Within r2SCAN+rVV10 with HSE06 band edges, the CdF2(110) (Fm-3m)/CuBSe2(101) (I-42d) interface is found to have a valence band offset of CdF2 with respect to CuBSe2 of -4.35 eV and a conduction band offset of CdF2 with respect to CuBSe2 of -1.47 eV.
Within HSE, MgSSeZn (R3m, #160) is found to have a computed minimum vertical gap between the valence and conduction bands of 3.03 eV, a computed E_g (with SOC) of 2.90 eV and a computed minimum direct band gap with spin-orbit coupling of 2.90 eV.
Within r²SCAN, Ag2AuMg3Sc2 (P-4m2, #115) is found to have a R(450 nm) of 46 %, a R(550 nm) of 50 %, a R(633 nm) of 52 % and a R(650 nm) of 53 %.
CaGa2O4 (Pna21, #33) was studied in r²SCAN, where its mean force-constant self-term for Ca equals 120 N/m, its mean force-constant self-term for Ga equals 380 N/m and its mean force-constant self-term for O equals 236 N/m.